First-principles data

crystal, space group, method, result
Y2Rh2Cu, Immm, HSEsol, unit cell volume 187.3 Å³; number of formula units Z 2
haydeeite (Cu3MgO6H6Cl2), -, r²SCAN+D3, unit cell volume 189.7 Å³; number of atoms in the cell 18
spinel Co3S4, -, HSEsol, unit cell volume (56 atoms) 840.6 Å³; volume per atom 15.01 Å³
SnSi3Ge6, Cm, PET-OMat-S (machine-learned potential), conventional cell volume (20 atoms) 476.5 Å³; volume per atom 23.82 Å³
Ba3SrCa2Tc2O12, P-4, PBEsol, volume of the unit cell 281.0 Å³; number of atoms in the cell 20
rhombohedral SnInAlMgO6, "R3, No. 146", HSE06, unit cell volume (hexagonal axes) 326.7 Å³; number of atoms in the cell 30
tetragonal BiAu2Y2, "P4/mbm, No. 127", PET-OMat-S (machine-learned potential), conventional cell volume (Z = 2) 247.8 Å³
tetragonal AlAuK2As2, "P42/m, No. 84", r2SCAN, unit cell volume 340.1 Å³; number of atoms in the cell 12; volume per atom 28.34 Å³
monoclinic Nb2ZrSrO8, "C2, No. 5", PBE, unit cell volume (24 atoms) 304.1 Å³; volume per atom 12.67 Å³
tetragonal FeCuSb, "P4/nmm, No. 129", PBEsol, unit cell volume (Z = 2) 91.72 Å³; volume per atom 15.29 Å³
trigonal Al3NiTi2, "P3m1, No. 156", HSE06, unit cell volume 92.40 Å³; number of formula units Z 1
CaMnSSe, Cm, PBEsol, unit cell volume 164.6 Å³; number of formula units Z 2
rhombohedral AuPd, "R-3m, No. 166", BEEF-vdW, "conventional cell volume (hexagonal axes, Z = 3) 102.9 Å³; volume per atom 17.16 Å³"
trigonal MgSb2O6, "P-31m, No. 162", r2SCAN, unit cell volume (9 atoms) 104.7 Å³
monoclinic AlMgLi2NaS4, "Cc, No. 9", r²SCANh, unit cell volume (Z = 4) 698.4 Å³; volume per atom 19.40 Å³
monoclinic MnBiSbSe2S2, "P21, No. 4", r²SCAN+rVV10, unit cell volume 348.7 Å³; number of atoms in the cell 14